Simulation summary

Q: What does r2SCAN meta-GGA give for Sr₄Ca₄Ti₃Ge₅O₂₄(100) surface [P1]?
A: The surface energy γ is 1.23 J m⁻².

Task: estimate the r2SCAN meta-GGA result for Ta₂Ir₃B₅(001) surface [C2/m].
Answer: surface energy γ 0.85 J m⁻²

Q: What does MACE-MPA-0 (machine-learned potential) give for NbAu₂Zn₃(101) surface [P4/mmm] (t_film = 5.5 Å)?
A: The surface energy γ is 1.05 J m⁻².

Task: estimate the r2SCAN meta-GGA result for the (010) surface of NiCu5 [Amm2] (6.3 Å film).
Answer: surface energy γ 1.94 J m⁻²

Q: What does r2SCAN meta-GGA give for V₆MnFe₃(101̄1) surface [R3̄m]?
A: The surface energy γ is 2.69 J m⁻².

Q: What does r2SCAN meta-GGA give for Rh₃SbS₆(101̄7) surface [R3]?
A: The surface energy γ is 0.60 J m⁻².

Task: estimate the r2SCAN meta-GGA result for Pd₅AlSi(101) surface [P4/mmm] (terminated by half a layer of Pd, with Pd and Pd beneath).
Answer: surface energy γ 1.58 J m⁻²

Q: What does r2SCAN meta-GGA give for Al₂Si₂O₇(001) surface [C2/c] (Al-terminated, with 2 O beneath)?
A: The surface energy γ is 1.61 J m⁻².

Q: What does r2SCAN meta-GGA give for the (100) surface of B2 ScCu [Pm-3m]?
A: The surface energy γ is 1.73 J m⁻².

Q: What does r²SCAN+rVV10 give for perovskite-type ScRh₃B(221) surface?
A: The surface energy γ is 2.73 J m⁻².

Task: estimate the MACE-MPA-0 (machine-learned potential) result for the (010) surface of Ag2TlAsS4 [I222] (16.9 Å film).
Answer: surface energy γ 0.10 J m⁻²

Q: What does r2SCAN meta-GGA give for Y₂Au₆Cd(101) surface [Immm]?
A: The surface energy γ is 1.09 J m⁻².

Q: What does SevenNet-0 (machine-learned potential) give for WFe₂Al(110) surface [P4/mmm] (t_film = 12.1 Å)?
A: The surface energy γ is 2.16 J m⁻².

Task: estimate the DFT (PBEsol) result for the (010) surface of AuAsTe [Pnma] (9.0 Å film).
Answer: surface energy γ 0.24 J m⁻²

Q: What does HISS+SOC give for ScTaO₄(100) surface [Pmn2₁] (t_film = 5.9 Å) (remark: doubtful: it includes the strain energy of another functional's geometry)?
A: The surface energy γ is 0.61 J m⁻².

Task: estimate the MACE-MPA-0 (machine-learned potential) result for ordered Sr₀.₇₅Ca₀.₂₅S(110) surface [P4/mmm] (t_film = 5.9 Å).
Answer: surface energy γ 0.39 J m⁻²

Q: What does r²SCAN+D4 give for BaGaAlTe₄(100) surface [P4/nbm] (t_film = 4.2 Å) (remark: doubtful: it includes the strain energy of another functional's geometry)?
A: The surface energy γ is 0.30 J m⁻².

Task: estimate the r2SCAN meta-GGA result for WO₃(010) surface [P2₁2₁2₁].
Answer: surface energy γ 0.81 J m⁻²

Task: estimate the HSE06 hybrid DFT result for Ni₃Si(100) surface [I4/mmm] (t_film = 5.2 Å) (remark: doubtful: it includes the strain energy of another functional's geometry).
Answer: surface energy γ 2.22 J m⁻²

Task: estimate the r²SCAN+rVV10 result for Yb₃SiO(021) surface [Pnma] (remark: perhaps lowered by a distortion).
Answer: surface energy γ 1.35 J m⁻²

Task: estimate the r²SCAN+rVV10 result for KAgSe₂(021) surface [Pmmm].
Answer: surface energy γ 0.32 J m⁻²

Task: estimate the r2SCAN meta-GGA result for ZnMn₂Te₄(210) surface [Fd3̄m].
Answer: surface energy γ 0.39 J m⁻²

Task: estimate the r²SCAN+rVV10 result for Li₂CdSnS₄(010) surface [Pmn2₁].
Answer: surface energy γ 0.34 J m⁻²

Task: estimate the DFT (PBEsol) result for Cu₅S₂Cl₃(011) surface [C2].
Answer: surface energy γ 0.24 J m⁻²